Task: estimate the r2SCAN + spin-orbit coupling result for electrons in BiGaO2S in P4mm.
Answer: maximum S²σ/τ at room temperature 2.5 ×10¹⁰ W/(m K² s), maximum S²σ/τ at 600 K 7.9 ×10¹⁰ W/(m K² s) and maximum S²σ/τ at 900 K 15 ×10¹⁰ W/(m K² s)

Task: estimate the r2SCAN + spin-orbit coupling result for electrons in ZnMoO4 in P-1 (remark: The electrons are so heavy that they may hop rather than move in bands, which the calculation assumes).
Answer: maximum S²σ/τ at room temperature 5.1 ×10¹⁰ W/(m K² s) and maximum S²σ/τ at 600 K 6.3 ×10¹⁰ W/(m K² s)

Task: estimate the HSE06 + spin-orbit coupling result for valence-band holes in Ca3P6O6N8 in P-3, #147.
Answer: maximum S²σ/τ at room temperature 9.2 ×10¹⁰ W/(m K² s), maximum S²σ/τ at 600 K 18 ×10¹⁰ W/(m K² s) and maximum S²σ/τ at 900 K 24 ×10¹⁰ W/(m K² s)

Task: estimate the HSE06 + spin-orbit coupling result for valence-band holes in Ba3Sc2O5S in P4/mmm, #123.
Answer: maximum power factor divided by relaxation time at room temperature with a Seebeck coefficient magnitude of at least 100 μV/K 7.3 ×10¹⁰ W/(m K² s)

Q: What does HSE06 + spin-orbit coupling give for conduction-band electrons in β-MgCl2?
A: The maximum S²σ/τ at room temperature is 2.6 ×10¹⁰ W/(m K² s), the maximum S²σ/τ at 600 K is 7.1 ×10¹⁰ W/(m K² s) and the maximum S²σ/τ at 900 K is 13 ×10¹⁰ W/(m K² s).

Q: What does HSE06 + spin-orbit coupling give for conduction-band electrons in Ag2Zn3F8 in C2/m, #12?
A: The maximum S²σ/τ at room temperature is 3.0 ×10¹⁰ W/(m K² s), the maximum S²σ/τ at 600 K is 8.3 ×10¹⁰ W/(m K² s) and the maximum S²σ/τ at 900 K is 15 ×10¹⁰ W/(m K² s).

Task: estimate the r2SCAN + spin-orbit coupling result for conduction-band electrons in MgP4 in P2_1/c, #14 (remark: The undoped crystal's own electrons and holes change the coefficient by 10 μV/K or more up to 10¹⁸ per cm³ at 900 K, and the second set's often at heavier doping and lower temperature too. Those values hang on the gap, and on giving electrons and holes the same relaxation time. r2SCAN usually makes a gap too narrow. HSE06 gives these bands a gap of 1.20 eV).
Answer: maximum S²σ/τ at room temperature 7.0 ×10¹⁰ W/(m K² s), maximum S²σ/τ at 600 K 18 ×10¹⁰ W/(m K² s) and maximum S²σ/τ at 900 K 29 ×10¹⁰ W/(m K² s)

Task: estimate the r2SCAN + spin-orbit coupling result for conduction-band electrons in MgSeO4 in Pnma, #62.
Answer: maximum S²σ/τ at room temperature 3.1 ×10¹⁰ W/(m K² s), maximum S²σ/τ at 600 K 8.4 ×10¹⁰ W/(m K² s) and maximum S²σ/τ at 900 K 15 ×10¹⁰ W/(m K² s)

Q: What does HSE06 + spin-orbit coupling give for valence-band holes in C2H9NO6P2 in P-1, #2?
A: The maximum S²σ/τ at room temperature is 9.2 ×10¹⁰ W/(m K² s) and the maximum S²σ/τ at 600 K is 15 ×10¹⁰ W/(m K² s).

Q: What does r2SCAN + spin-orbit coupling give for electrons in Ba2CaC6O6N6 in R-3?
A: The maximum S²σ/τ at room temperature is 17 ×10¹⁰ W/(m K² s), the maximum S²σ/τ at 600 K is 21 ×10¹⁰ W/(m K² s) and the maximum S²σ/τ at 900 K is 21 ×10¹⁰ W/(m K² s).

Task: estimate the r2SCAN + spin-orbit coupling result for valence-band holes in C-type Tm2Si2O7.
Answer: maximum S²σ/τ at room temperature 12 ×10¹⁰ W/(m K² s), maximum S²σ/τ at 600 K 23 ×10¹⁰ W/(m K² s) and maximum S²σ/τ at 900 K 25 ×10¹⁰ W/(m K² s)

Q: What does r2SCAN + spin-orbit coupling give for holes in Cu2ZrSe2S in C2/m (remark: The undoped crystal's own electrons and holes change the coefficient by 10 μV/K or more up to 10¹⁸ per cm³ at 600 K and up to 10¹⁹ at 900 K, and the second set's often at heavier doping and lower temperature too. Those values hang on the gap, and on giving electrons and holes the same relaxation time. r2SCAN usually makes a gap too narrow)?
A: The maximum power factor divided by relaxation time at room temperature with a Seebeck coefficient magnitude of at least 100 μV/K is 7.3 ×10¹⁰ W/(m K² s).